DFT results

| Formula | Space group | Theory | Effective hole mass parallel to b [mₑ] | Hole eff. mass (a direction) [mₑ] | Hole effective mass m_h* normal to the (001) plane [mₑ] |
|---|---|---|---|---|---|
| Li2Sc2ZrS6 | C2/m, no. 12 | r²SCAN | 0.62 | 0.63 | 1.3 |